- FeO6PbPu (P-31c): r2SCAN+U shifted to the HSE06 gap theoretical onset energy in excess of the band gap Eg 0.06 eV, direct optical absorption onset E_onset at 10 μm⁻¹ 2.32 eV, direct-transition absorption coefficient α(589 nm) 0.00 per μm, η_max of an ideal 0.5 μm thick solar cell (direct transitions only) 19.5 %
- C10H12N2O2 (P-1): r2SCAN+rVV10 elastic stiffness C24 0.1 GPa, elastic stiffness C25 0.4 GPa, elastic stiffness C26 -1.4 GPa, elastic stiffness C34 1.2 GPa, elastic stiffness C35 -4.0 GPa, elastic stiffness C36 -0.8 GPa